Calculated properties

MS1 gives Pb2SnHgTe4 (P2/m) a DOS near EF (about ±0.2 eV) of 0.269 states/eV per atom.

r2SCAN+rVV10 gives K4ScPa3Te8 (R-3m) a net magnetic moment μ of 0.0 μB per atom.

r2SCAN+rVV10 predicts that Bi2PdF8 (C2/m) has a Vzz at the Bi nucleus of 11.7 ×10²¹ V/m², an EFG asymmetry (Bi) of 0.56, a size of the Bi NMR quadrupolar coupling CQ of 120 MHz and a highest nuclear quadrupole resonance frequency of bismuth of 19.4 MHz.

vdW-DF-cx gives CaNiC (P42/mmc) a V/N of 16 Å^3/atom.

DFT-r2SCAN predicts that LaPd3Ge (Cmcm) has a size of the Ge NMR quadrupolar coupling CQ of 16.3 MHz and a highest nuclear quadrupole resonance frequency of germanium of 2.57 MHz.

DFT (LDA) predicts that Ba2SH2 (P-3m1) (at p = 1.5 GPa) has a V/N of 23 Å^3/atom.

r2SCAN with spin–orbit coupling predicts that p-type carriers in InNbB2O6 (Pmn21) has an absolute Seebeck coefficient S(T = 900 K) at doping level N = 1e+18 cm⁻³ of 744 μV K⁻¹, an absolute Seebeck coefficient S(T = 900 K) at doping level N = 1e+19 cm⁻³ of 546 μV K⁻¹, an absolute Seebeck coefficient S(T = 900 K) at doping level N = 1e+20 cm⁻³ of 349 μV K⁻¹ and an absolute Seebeck coefficient S(T = 900 K) at doping level N = 1e+21 cm⁻³ of 166 μV K⁻¹.

r2SCAN shifted to the HSE06 gap gives Na2IrTeO6 (R3) a calculated absorption onset energy minus bandgap of 0.03 eV, a direct-transition absorption onset at α = 10 × 10⁴ cm⁻¹ of 1.99 eV, a direct-transition absorption coefficient α(589 nm) of 15 per μm and a theoretical maximum power conversion efficiency of a 0.5 μm thick solar cell from direct absorption of 22.2 %.

DFT-r2SCAN predicts that CaPd2Al2 (I4/mmm) has a Ca-3d N(EF) per eV per Ca atom of 0.38, a Pd-4d N(EF) per eV per Pd atom of 0.18 and an Al-3p N(EF) per eV per Al atom of 0.44.

DFT-PBEsol predicts that AgInBr4 (I-4) (at p = 3 GPa) has a lowest zone-center optical phonon frequency (negative if imaginary) of 36.11 cm⁻¹.

DFT-r2SCAN gives LuCo2B2 (I4/mmm) a mass density of 9.47 g cm⁻³, an energy relative to competing phases of -25 meV per atom, a cohesive energy (E_coh) of 5.77 eV atom⁻¹ and a D(EF) of 0.31 per eV per atom.

r2SCAN+U predicts that Rb2NaNpCl6 (P21/c) has an absolute difference between majority- and minority-spin VBM energies of 2.41 eV and an opposite-spin conduction band edge above the CBM of 0.78 eV.

r2SCAN+rVV10 predicts that Ba2CePaP4 (P2/m) has a net magnetic moment μ of 0.1 μB per atom.

DFT-r2SCAN predicts that HfSnAs2 (P-6m2) has a bare conduction-electron plasma energy Ep of 2.64 eV, a minimum Drude plasma frequency over polarization directions of 1.04 eV, a lowest volume plasmon energy Ep of 17.31 eV, a solar absorptance of an opaque sample of 48 %, a daylight transmission at 10 nm thickness of 18 % and a width of the hyperbolic frequency range of 0.18 eV.

r2SCAN+rVV10 predicts that YCo2Ge2 (I4/mmm) has a V/N of 16 Å^3/atom.

r2SCAN+D3(BJ) predicts that C4H6N2Te2Ge (Pmmn) has a unit-cell edge length a of 8.120 angstrom, a lattice parameter b of 11.07 angstrom, a unit-cell parameter c of 5.487 angstrom, a mass density of 2.761 g cm⁻³, an avg. NN distance rNN of 1.279 angstrom and a smallest first-neighbour distance of germanium of 1.866 angstrom.